Calculated properties

K2NHS2O7 in P21/c by DFT-r2SCAN => cell volume V (Z = 4) 778.4 Å³, volume per atom 14.97 Å³
K2HfH6 in P-62m by WC => conventional cell volume (Z = 1) 110.1 Å³
CaRu2P2 in I4/mmm by DFT-PBEsol => unit cell volume 156.8 Å³, number of atoms in the cell 10
CdHg3Se3Te in R3m by Stillinger-Weber (force field) => unit cell volume (hexagonal axes, 24 atoms) 705.7 Å³
TiFe3Al2 in P4/mmm by DFT-PBEsol => volume of the conventional unit cell 71.70 Å³, number of formula units Z 1
Sc3ZnAl in Cmcm by DFT-r2SCAN => volume of the conventional unit cell (Z = 4) 405.2 Å³, volume per atom 20.26 Å³
PbB2SnO6 in R-3 by MACE-MPA-0 (machine-learned potential) => unit cell volume (hexagonal axes) 376.5 Å³, number of formula units Z 3, volume per atom 12.55 Å³
MgLaCo2P2 in P-3m1 by DFT (LDA) => unit cell volume (6 atoms) 89.85 Å³, volume per atom 14.98 Å³
SiGe in R-3m by GFN1-xTB (tight binding) => unit cell volume (hexagonal axes) 276.4 Å³, number of atoms in the cell 12
BaCuBSe3 in C2/m by DFT-r2SCAN => unit-cell volume (Z = 4) 602.0 Å³
Ba2Ag2PBi in P-6m2 by SevenNet-0 (machine-learned potential) => unit cell volume (Z = 1) 184.5 Å³
BaAl2TiO6 in R-3 by DFT-r2SCAN => conventional cell volume (hexagonal axes, 30 atoms) 404.4 Å³
Cu4SeO in P-43m by DFT-r2SCAN => unit cell volume 103.6 Å³, number of atoms in the cell 6, volume per atom 17.26 Å³
La4BiHO3Te in Pmm2 by DFT-HSE06 => unit-cell volume (10 atoms) 221.5 Å³
Cu4SnGeTe6 in Cm by PET-MAD-S 1.6 (machine-learned potential) => volume of the conventional unit cell 667.3 Å³, number of formula units Z 2
Ba2Mg2GeN4 in Ibam by DFT-r2SCAN => unit-cell volume 564.1 Å³, number of formula units Z 4
Nd2PtO4 in Fmmm by DFT-PBEsol => volume of the conventional unit cell 397.2 Å³, number of formula units Z 4
K2Na2BeP2 in R-3m by DFT-r2SCAN => unit cell volume (hexagonal axes, 21 atoms) 587.8 Å³, volume per atom 27.99 Å³
PbCd4S3Se2 in I4mm by DFT-PBEsol => cell volume V (20 atoms) 442.4 Å³
NbTiPd2Cu2Al2 in P-4m2 by DFT-r2SCAN => cell volume 116.3 Å³, number of formula units Z 1
NaGeSi5 in Pnma by DFT-r2SCAN => unit-cell volume 544.0 Å³, number of formula units Z 4
Cd3HgSe2Te2 in Pmm2 by DFT-PBE => volume of the unit cell 265.9 Å³, number of formula units Z 1, volume per atom 33.23 Å³
Sc3Ni2Zn in P4/mmm by DFT-r2SCAN => volume of the unit cell (6 atoms) 99.16 Å³, volume per atom 16.53 Å³
Li3VO4 in Pmn21 by DFT-r2SCAN => cell volume V 167.5 Å³, number of atoms in the cell 16, volume per atom 10.47 Å³
AgCrSeTe in R3m by MACE-MPA-0 (machine-learned potential) => unit cell volume (hexagonal axes, 12 atoms) 345.4 Å³
Zn7Be24SiTe32 in P-43m by r2SCANh => cell volume (64 atoms) 1550 Å³
InTa(PO4)2 in C2/m by DFT-r2SCAN => unit cell volume 378.7 Å³, number of atoms in the cell 24
W2S3Se in P3m1 by optB88-vdW => unit-cell volume 114.9 Å³, number of formula units Z 1
Ti2MoGa in Fm-3m by r2SCANh => conventional cell volume 247.8 Å³, number of atoms in the cell 16, volume per atom 15.49 Å³
monoclinic GeP in C2/m by DFT (LDA) => unit cell volume (Z = 12) 459.7 Å³
NaNi2S3 in R-3m by DFT-r2SCAN => unit cell volume (hexagonal axes, Z = 6) 651.6 Å³
Sr2AuRhO6 in C2/m by DFT-r2SCAN => unit cell volume 276.0 Å³, number of atoms in the cell 20